Crystal & Space group & Method & Result \\
\hline
BaSr4O5 & Immm & rigid-ion Morse (force field) & conventional cell volume 355.4 Å³; number of atoms in the cell 20 \\
Heusler InPd2Er & - & DFT (PBEsol) & conventional cell volume 297.5 Å³; number of atoms in the cell 16; volume per atom 18.59 Å³ \\